Formula	Symmetry	Theory	Result
Sn2Ni2MgY	P-3m1	PBEsol	unit cell volume (Z = 1) 111.4 Å³
Ga7P6As	R3m	PET-MAD-S 1.6 (machine-learned potential)	unit cell volume (hexagonal axes) 863.7 Å³; number of formula units Z 3
Fe2BP3O12	P63/m	B3LYP	unit cell volume 432.0 Å³; number of formula units Z 2
AlBN2	Pna21	r²SCAN	volume of the unit cell (16 atoms) 127.4 Å³
Y2Ru3Cu	R-3m	PBEsol	volume of the unit cell (hexagonal axes) 303.6 Å³; number of atoms in the cell 18; volume per atom 16.87 Å³
ordered In0.25Ga0.75As0.25P0.25Sb0.5	I212121	HSE06	volume of the conventional unit cell (32 atoms) 847.3 Å³
2H-NbLiS2	-	PBEsol	cell volume V (Z = 2) 123.4 Å³
BiScO3	C2/c	r²SCAN+rVV10	unit cell volume (Z = 8) 542.0 Å³
Ca2BiCl	R-3m	r²SCAN+rVV10	unit cell volume (hexagonal axes) 362.5 Å³; number of atoms in the cell 12
Sn2Cu3Pd4	C2/m	PBEsol	volume of the unit cell (Z = 2) 264.7 Å³
ordered Hg0.5Cd0.5F2	P4/mmm	r²SCAN+rVV10	cell volume (6 atoms) 80.64 Å³
HgPbSSe	R3m	PET-OMAD-S (machine-learned potential)	cell volume V (hexagonal axes) 372.3 Å³; number of formula units Z 3
Al2V4O13	C2/m	HSE06	cell volume 874.8 Å³; number of atoms in the cell 76; volume per atom 11.51 Å³
Zr3B4	Immm	r²SCAN+rVV10	volume of the conventional unit cell (14 atoms) 169.0 Å³
W3O8	Cmmm	r²SCAN	unit cell volume 251.2 Å³; number of atoms in the cell 22
cubic strontium titanate	Pm-3m	PBE+U	volume of the unit cell 61.47 Å³; number of formula units Z 1